First-principles data

formula, space group, method, remark, formation energy [eV/atom]
intermetallic LaYPdCu, No. 216, r2SCAN, -, -0.47
Cu2ZrSSeTe, C2/m, PBEsol, -, -0.73
intermetallic RuNiPt2, No. 225, LDA, doubtful: it includes the strain energy of another functional's geometry, 0.30
terbium dysprosium iodide TbDyI6, No. 5, r2SCAN+rVV10, -, -1.62